DFT results

PET-OMat-S (machine-learned potential) run on Zn3InAlO6 in R3m finished: cell volume (hexagonal axes) = 393.6 Å³, number of formula units Z = 3
PBEsol run on MnCuNaTeSe in P3m1, no. 156 finished: unit cell volume = 334.7 Å³, number of formula units Z = 3, volume per atom = 22.31 Å³
PET-OMAD-S (machine-learned potential) run on PbSnGaIn9 in Pmm2, no. 25 (remark: doubtful: it relaxed to a cell whose proportions differ from the given one's by over 8%) finished: volume of the unit cell = 306.5 Å³, number of formula units Z = 1, volume per atom = 25.54 Å³
PBEsol run on Ga4NP2As in I-42m, no. 121 finished: cell volume (Z = 2) = 288.1 Å³